crystal, space group, case, functional, remark, result
chalcopyrite CuBSe2, I-42d, "Cu vacancy, defect formation energy minimized over growth conditions", r2SCAN with HSE06 band edges, -, ΔEf(q = 0) with the Fermi energy at the VBM 0.25 eV; ΔEf(q = -1) with the Fermi energy at the VBM 0.32 eV
BaCuZn2, R3m, -, DFT-r2SCAN, -, σ_abs/V for a small spherical nanoparticle in water at λ = 400–700 nm 33 μm²/μm³; σ_abs/V for a small spherical nanoparticle in water at λ = 700–1350 nm 5.7 μm²/μm³
Y2Cu2GeSi, P-6m2, -, DFT-r2SCAN, -, average volume of yttrium atoms by Bader partitioning 15.4 Å³; average volume of copper atoms by Bader partitioning 17.2 Å³; average volume of germanium atoms by Bader partitioning 24.3 Å³; average volume of silicon atoms by Bader partitioning 23.8 Å³
Ta5Re4Ni, P4/m, -, DFT-r2SCAN, -, volume per atom 15.9 A^3/atom
Co3Si, I-4, (110)-oriented surface, DFT-r2SCAN, -, surface energy σ 1.71 J/m²
SrRuAl11, C2/m, -, DFT-r2SCAN, -, ⟨q_Bader⟩(Sr) 1.25 e; ⟨q_Bader⟩(Ru) -4.26 e; ⟨q_Bader⟩(Al) 0.27 e
Sr2CoReO6, R-3, -, r2SCAN+U, "may be too low, without LO-TO splitting", highest phonon frequency ω_max 807 cm^-1
SrCa2Pt2, P4/mbm, -, DFT-r2SCAN, -, Sr 4d contribution to N(EF) in states per eV per Sr atom 0.24; Ca 3d contribution to N(EF) in states per eV per Ca atom 0.11; Pt 5d contribution to N(EF) in states per eV per Pt atom 0.056
BaCo2Sn2O7, C2/m, at T = 300 K, r2SCAN+U, -, cubic force at classical thermal amplitudes (% of harmonic) 15; 100 × τ_4ph⁻¹/τ_total⁻¹ for heat-carrying modes 9; percentage contribution of tunneling to thermal conductivity 13
Zr2CuAg, Pmma, -, DFT-r2SCAN, -, interband ε2 at 3 eV 14; interband ε2 at 5 eV 8.1
PbSiGe2, Pmm2, same cell size and shape as SnSiGe2, TASK, -, DOS near EF (about ±0.2 eV) 0.017 states/eV per atom
K3Na2SnP3, Cmce, P self-interstitial, r2SCAN+rVV10 with HSE06 band edges, further charges may be stable, charge-state transition level (2+/+) referenced to the VBM 0.15 eV; charge-state transition level (2+/+) under the CBM 1.68 eV; charge-state transition level (0/-) referenced to the VBM 1.50 eV; charge-state transition level (0/-) under the CBM 0.32 eV
HfZrO4, P21/c, -, DFT-PBEsol, -, "lowest optical phonon frequency at Γ (imaginary shown as negative) 87.46 cm^-1; lattice thermal conductivity at room temperature, averaged over x, y and z 13.99 W/mK; isotopically pure lattice thermal conductivity κ_pure at room temperature, averaged over x, y and z 14.10 W/mK"
Sr2PtAu3Al4, P-4m2, -, DFT-r2SCAN, -, modulus of rigidity (G) 27.6 GPa; Young modulus 74.9 GPa; lateral contraction ratio ν 0.35; crystal density 8.51 g/cc; bulk modulus under hydrostatic loading 85.4 GPa; universal anisotropy 0.73
RbTlOsCl6, C2, -, r2SCAN+rVV10, -, electric field gradient (EFG) Vzz at thallium nuclei 6.46 ×10²¹ V/m²; asymmetry parameter of the electric field gradient at Tl 0.48
SnPtO4, P2/m, -, DFT-HSE06, doubtful: it includes the strain energy of another functional's geometry, formation energy -1.11 eV per atom
C7H7BF3KO, Pca2_1, -, r2SCAN+rVV10, -, number of electrons in occupied 2p states per C atom 2.9; DOS-weighted average of E − E_VBM over occupied C 2p states -4.45 eV; number of electrons in occupied 2p states per O atom 4.2; DOS-weighted average of E − E_VBM over occupied O 2p states -4.39 eV; number of electrons in occupied 2p states per F atom 5.5; DOS-weighted average of E − E_VBM over occupied F 2p states -5.00 eV
Ti2MoGe2, P4/mbm, -, DFT-PBEsol, -, formation energy -0.62 eV per atom
YPaV2O8, I-4m2, -, DFT-r2SCAN, -, number of electrons in occupied 3d states per V atom 3.0; DOS-weighted average of E − E_VBM over occupied V 3d states -5.06 eV; number of electrons in occupied 2p states per O atom 4.8; DOS-weighted average of E − E_VBM over occupied O 2p states -5.29 eV
SrNiO2, P4/mmm, -, PET-OMat-S (machine-learned potential), -, elastic constant C44 41.46 GPa; νH 0.240; polycrystalline longitudinal sound velocity 5.676 km/s; polycrystalline transverse sound velocity 3.320 km/s; Debye temperature ΘD from the average sound velocity 459.6 K
CdGaON, Pca2_1, Ho dopant on a Cd site, r2SCAN with HSE06 band edges, 4f levels left out, charge-state transition level (+/0) referenced to the VBM 1.63 eV; charge-state transition level (+/0) under the CBM 0.02 eV
V4Ru3Ir, Pmmm, -, DFT-r2SCAN, -, unscreened Drude plasma frequency ħω_p 5.60 eV; minimum unscreened plasma energy over polarizations 5.33 eV; lowest plasmon excitation energy 11.05 eV; solar absorptance of an opaque sample 37 %; fraction of daylight transmitted by a 10-nm-thick film 15 %; energy width ΔE of the hyperbolic window 0.00 eV
CaPdGa, P2_1/c, -, SevenNet-0 (machine-learned potential), -, formation energy -0.72 eV per atom
ZrTiCoPd, P4mm, -, DFT-r2SCAN, -, ⟨q_Bader⟩(Zr) 1.22 e; ⟨q_Bader⟩(Ti) 1.37 e; ⟨q_Bader⟩(Co) -1.31 e; ⟨q_Bader⟩(Pd) -1.27 e
Nb6RhPt, Pm-3, -, DFT-r2SCAN, -, real part of the relative permittivity at 633 nm -5.1; Im(ε) at 633 nm 36
K3Na3CdCl8, R-3m, -, r2SCAN+rVV10, -, formation energy -2.05 eV per atom
CsTl2F3, Pmc2_1, -, r2SCAN+rVV10, -, Tl–F nearest-neighbor distance 2.28 angstrom; Cs–F nearest-neighbor distance 2.99 angstrom
orthorhombic molybdenum hemicarbide, -, P in dilute solid solution, DFT-r2SCAN, it replaces C, dissolution enthalpy under solute-saturated conditions 2.53 eV; volume change ΔV 10.3 Å³ per solute atom
W2Ir5Pd, Amm2, -, DFT-r2SCAN, -, electric field gradient (EFG) Vzz at palladium nuclei 1.46 ×10²¹ V/m²; asymmetry parameter of the electric field gradient at Pd 0.45; size of the Pd NMR quadrupolar coupling CQ 23.3 MHz; max. NQR freq. (Pd) 6.74 MHz
C2H4N8O2Rb2, P2_1/c, valence-band holes, HSE06 with spin–orbit coupling, -, thermopower at 600 K for a doping level of 1e+18 cm⁻³ 754 μV/K; thermopower at 600 K for a doping level of 1e+19 cm⁻³ 556 μV/K; thermopower at 600 K for a doping level of 1e+20 cm⁻³ 356 μV/K; thermopower at 600 K for a doping level of 1e+21 cm⁻³ 148 μV/K
Sb2Se2S, R-3m, "migration of the Sb vacancy, ion charge: 3, path: the easiest", r2SCAN+rVV10 on a learned potential's paths, -, diffusion energy barrier 0.85 eV
NaGeWO5, C2/c, -, r2SCAN+U, -, Neel temperature 45 K; magnetic ordering temperature in the mean-field approximation 90 K; ΘCW 61 K; energy width of the spin-wave spectrum 85 meV; spin-wave velocity vsw (maximum) 10 km/s; velocity of the slowest spin waves 3.5 km/s